Computed values

Calculations on InSeO3Cl [Pbca] with DFT (r2SCAN) yield an electronic band gap at the r2SCAN level without SOC of 4.09 eV.
With DFT (r2SCAN), we obtain for Gd-155 Moessbauer spectrometry of CoGdKO3 [Cmcm] a Gd isomer shift relative to the SmPd3 source of 0.51 mm/s, a quadrupolar coupling constant at the Gd nucleus of 9.65 mm/s, an EFG Vzz (Gd) of 21.9 ×10²¹ V/m² and a Gd-site field-gradient asymmetry parameter of 0.79.
With DFT (r2SCAN), we obtain for CuNaF5 [C2/c] an electron density-of-states effective mass of 4.0 m_e, an effective DOS Nc (T = 300 K) of 2e+20 cm⁻³, an E(next same-spin CB) − E(lowest CB) of 0.10 eV, a hole effective mass mh* of 0.86 m_e, a density of states effective mass of holes of 4.8 m_e and a valence-band effective DOS at 300 K of 2.7e+20 cm⁻³.
With DFT (r2SCAN), we obtain for SrPd5As3 [Cmcm] a ρ of 8.41 g/cm³, an energy above the convex hull of competing phases of 14 meV/atom, a cohesive energy Ec of 4.07 eV per atom and a N(EF) of 0.38 per eV per atom.
Calculations on BiAlTe2 [C2/c] with MACE-MPA-0 (machine-learned potential) yield a largest normal-mode wavenumber at the simulation cell's Brillouin-zone center of 266.5 cm-1.
Calculations on RhNi3 [C2/m] with DFT (r2SCAN) yield an average atomic basin volume of nickel from Bader analysis of 10.7 Å^3 and an average atomic basin volume of rhodium from Bader analysis of 14.2 Å^3.
With DFT (r2SCAN), we obtain for Co5Ba2Ge4 [C2/m] a bulk modulus of 64 GPa.
Calculations on SnPd2Tb [Fm-3m] with DFT (r2SCAN) yield a D(EF) with spin-orbit interaction of 0.49 per eV per atom.
With r2SCAN+rVV10, we obtain for C2/m Ni3Sn4(100) on Pna21 ZnGeN2(120) a minimum atom–atom distance between film and substrate of 1.83 angstrom.
Calculations on Li2PbCdO4 [I-42m] with DFT (r2SCAN) yield a V/N of 12.6 Å³ per atom.
With DFT (r2SCAN), we obtain for Mg2NbGa4 [I4/mmm] an EFG Vzz (Mg) of -1.82 ×10²¹ V/m², a Mg-site field-gradient asymmetry parameter of 0.57, a magnitude of the Mg quadrupole coupling constant of 8.76 MHz, a frequency of the uppermost Mg NQR line of 2.49 MHz, an EFG Vzz (Nb) of 1.57 ×10²¹ V/m² and a Nb-site field-gradient asymmetry parameter of 0.00.
Calculations on GaNi2Si [P4/mmm] with DFT (r2SCAN) yield an unscreened Drude plasma frequency ħω_p of 6.20 eV, a lowest principal unscreened plasma frequency of 5.15 eV, a ħω of the lowest plasmon of 19.22 eV, a −ε1/ε2 at 633 nm of 0.12, an opaque-surface solar absorptance α_sol of 40 % and a visible light transmittance of a 10 nm film of 26 %.
With r2SCAN+SOC, we obtain for TaV4C5 [I4/m] an average DOS within approximately ±0.2 eV of the Fermi level of 0.538 states/eV per atom.
With DFT (r2SCAN), we obtain for MgY4La [P4/mmm] a modulus of rigidity of 26.2 GPa, a Young's modulus of 63.9 GPa, a Poisson's ratio of 0.22, a ρ of 4.43 g/cm³, a bulk modulus (K) of 38.2 GPa and an elastic anisotropy (universal index) of 1.2.
With DFT (r2SCAN), we obtain for CrLaOS2 [Pnma] a modulus of rigidity of 52.5 GPa, a Young's modulus of 134 GPa, a Poisson's ratio of 0.27, a ρ of 5.09 g/cm³, a bulk modulus (K) of 97.1 GPa and an elastic anisotropy (universal index) of 0.19.
Calculations on ordered W0.25Mo0.75 [Immm] with DFT (r2SCAN) yield a real permittivity ε′ at 633 nm of 4.7 and an imaginary permittivity ε″ at 633 nm of 31.
Calculations on Zn3CuPt2Hf3 [P-62m] with DFT (r2SCAN) yield a CIE 1976 lightness of 80, a CIELAB a* (+ red, − green) of 0.00, a color parameter b* of 2 and a chroma in the CIE L*a*b* colour space of 2.
With DFT (r2SCAN), we obtain for Sn2Ca6NF [Fm-3m] a calculated band gap of 0.38 eV.
With PET-OMAD-S (machine-learned potential), we obtain for ZnCN2 [R-3m] a formation energy of -0.08 eV per atom.
Calculations on Ga on As's site next to Zn on Ga's site in zinc-blende GaAs [F-43m] with DFT (r2SCAN) yield a donor level (1+/0) above Ev of -0.04 eV, an acceptor level (0/1-) above Ev of 0.18 eV and a double acceptor level (1-/2-) above Ev of 0.97 eV.
Calculations on ordered ZnGa0.5Al0.5 [P4/mmm] with DFT (r2SCAN) yield an EFG Vzz (Zn) of 0.82 ×10²¹ V/m², a Zn-site field-gradient asymmetry parameter of 0.05, a magnitude of the Zn quadrupole coupling constant of 2.43 MHz, a frequency of the uppermost Zn NQR line of 0.729 MHz, an EFG Vzz (Ga) of 2.11 ×10²¹ V/m² and a Ga-site field-gradient asymmetry parameter of 0.00.
With DFT (r2SCAN), we obtain for Pt7YCa2P3 [I-4m2] a volume-normalised absorption cross-section of a small spherical particle in water over 400–700 nm of 16 μm²/μm³ and a volume-normalised absorption cross-section of a small spherical particle in water over 700–1350 nm of 4.1 μm²/μm³.
With DFT (r2SCAN), we obtain for Ag6CaBa12 [Im-3] a formation energy of -0.16 eV per atom.
With r2SCAN+rVV10, we obtain for F-43m ZnS(110) on Pnma GeSe(001) an ideal work of separation (W_sep) of 0.387 J m⁻², a minimum atom–atom distance between film and substrate of 2.67 angstrom and a dipole potential step across the interface of 0.704 eV.
With DFT (r2SCAN), we obtain for AuCu2SiSe4 [I-42m] an unscreened Drude plasma frequency ħω_p of 2.41 eV, a lowest principal unscreened plasma frequency of 2.19 eV, a ħω of the lowest plasmon of 16.02 eV, an opaque-surface solar absorptance α_sol of 70 %, a visible light transmittance of a 10 nm film of 68 % and a spectral width of the indefinite-permittivity range of 0.00 eV.
Calculations on NaGeB3 [R-3m] with DFT (r2SCAN) yield a V/N of 12.3 Å³ per atom.
With PBE0, we obtain for F on O's site next to a vacancy of O in wurtzite BeO [P63mc] (remark: F_O–v_O(-2) has rearranged away from the named sites) a double acceptor level (1-/2-) above Ev of 8.73 eV.
Calculations on PtYLaGe [Amm2] with DFT-PBEsol yield a ρ of 8.646 g/cm³, an average nearest-neighbour interatomic distance of 2.866 angstrom, a unit-cell edge length a of 4.306 angstrom, a unit-cell parameter b of 4.032 angstrom, a c-axis length of 10.96 angstrom and a ⟨d⟩ from the Pt site to its 3 NNs of 2.819 angstrom.
Calculations on W2InLaO8 [I-4] with hybrid DFT (HSE06) yield a calculated smallest direct gap of 2.57 eV and a calculated band gap including spin-orbit coupling of 2.35 eV.
With DFT (r2SCAN), we obtain for PtKTeO6 [P312] a net magnetization of 0.11 μB/atom.
Calculations on La6As2TeS3 [C2/m] with r2SCAN+rVV10 yield a spectral width of the indefinite-permittivity range of 0.00 eV and a mean ε2 over 800–2500 nm (interband only, no Drude term) of 8.8.
With r2SCAN+rVV10 with HSE06 band edges, we obtain for the point defect v(P) in zinc-blende InP [F-43m] (remark: further charges may be stable) a 0–0 transition energy for hole capture starting from charge state -1 of 0.87 eV, a reorganisation energy λ for hole capture by a centre of charge -1 of 0.39 eV, a mean phonon energy Eph for capture of a hole by the -1 charge state of 14 meV, a Huang–Rhys factor (lower bound) for hole capture in the -1 charge state of 28.5, a classical barrier ΔEb for non-radiative hole capture in the -1 charge state of 0.15 eV and a PL peak position for radiative hole capture by the -1 charge state of 0.48 eV.